Computed values

NaCl-type tin antimonide, (100) face / r²SCAN / surface energy per unit area: 0.32 J/m2
Mo2GaN [P63/mmc], (10-13) surface / GGA-PBEsol / surface energy per unit area: 1.65 J/m2
BaLaScRuSiO3 [No. 129], (001) face / r²SCAN / surface energy per unit area: 0.62 J/m2
VMo [No. 227], (001) face, 10.6 Å thick layer / GGA-PBEsol / surface energy per unit area: 3.49 J/m2
NaTeO3 [No. 146], (01-12) face / r²SCAN (remark: may be polar) / surface energy per unit area: 0.42 J/m2
Ti3Sn [No. 221], (211) face / r²SCAN / surface energy per unit area: 1.68 J/m2
Ba2Cu2O3 [No. 12], (001) face / r²SCAN / surface energy per unit area: 0.57 J/m2
Y6C2O2N [C2/m], (001) surface / r²SCAN / surface energy per unit area: 1.30 J/m2
Sc3GaAlN5 [Imm2], (010) surface, 8.8 Å film / SCAN+rVV10 (remark: doubtful: it includes the strain energy of another functional's geometry) / surface energy per unit area: 1.33 J/m2
Fe2PtNi [No. 119], (100) face, 3.7 Å thick layer / HSE (remark: doubtful: it includes the strain energy of another functional's geometry) / surface energy per unit area: 1.99 J/m2
rock-salt lanthanum monotelluride, (111) face, outermost layer a half layer of Te, subsurface La / r2SCAN+rVV10 / surface energy per unit area: 1.07 J/m2
Ti3Zn3N [No. 227], (100) face / r2SCAN+rVV10 / surface energy per unit area: 2.41 J/m2